Computed values

At the DFT (r2SCAN) level, AsCu3O2Se2 (No. 5) shows a frequency of the lowest Γ-point optical mode (negative values denote imaginary frequencies) of 59.70 cm^-1. At the MACE-MPA-0 (machine-learned potential) level, ordered HfTa0.5Nb0.5N2 (No. 156) shows a frequency of the lowest Γ-point optical mode (negative values denote imaginary frequencies) of 90.00 cm^-1. At the DFT (PBEsol) level, Pb4C3Ge (I-42m) shows a frequency of the lowest Γ-point optical mode (negative values denote imaginary frequencies) of 54.72 cm^-1. According to PET-MAD-S 1.6 (machine-learned potential), Au2CuGa3Sn3Zr3 (No. 2) has a frequency of the lowest Γ-point optical mode (negative values denote imaginary frequencies) of 32.77 cm^-1. According to hybrid DFT (HSE06), Ba2CrO6Sb (No. 225) (under biaxial strain of -0.75% in the (111) plane) has a frequency of the lowest Γ-point optical mode (negative values denote imaginary frequencies) of 130.8 cm^-1. According to hybrid DFT (HSE06), AsGa3S2 (No. 71) has a frequency of the lowest Γ-point optical mode (negative values denote imaginary frequencies) of -60.20 cm^-1. According to PET-OMat-S (machine-learned potential), CrZr5 (No. 123) has a frequency of the lowest Γ-point optical mode (negative values denote imaginary frequencies) of 47.77 cm^-1. At the hybrid DFT (HSE06) level, GeTiY (No. 129) shows a frequency of the lowest Γ-point optical mode (negative values denote imaginary frequencies) of 115.3 cm^-1. At the PET-OMat-S (machine-learned potential) level, C3Si4Sn3 (No. 160) (under biaxial strain of +3% in the (0001) plane) shows a frequency of the lowest Γ-point optical mode (negative values denote imaginary frequencies) of 59.38 cm^-1. According to rev-vdW-DF2, TaV2N (C2/m) has a frequency of the lowest Γ-point optical mode (negative values denote imaginary frequencies) of 166.0 cm^-1. According to DFT (r2SCAN), BiKS2 (No. 160) (P = 3 GPa) has a frequency of the lowest Γ-point optical mode (negative values denote imaginary frequencies) of 73.04 cm^-1, a relative permittivity ε_r (electronic contribution, averaged over directions) of 6.974, a directionally averaged long-wavelength refractive index of 2.641 and a n_e − n_o of -0.710. According to DFT (PBEsol), BrCa2ClO2Zn (No. 107) has a frequency of the lowest Γ-point optical mode (negative values denote imaginary frequencies) of 82.60 cm^-1, a relative permittivity ε_r (electronic contribution, averaged over directions) of 4.079, a directionally averaged long-wavelength refractive index of 2.020 and a n_e − n_o of 0.015.